Calculated properties

At the DFT (r2SCAN) level, Pb3Sb4O9 (R3c, #161) shows a calculated minimum direct band gap of 2.41 eV and a calculated band gap including spin-orbit coupling of 2.20 eV.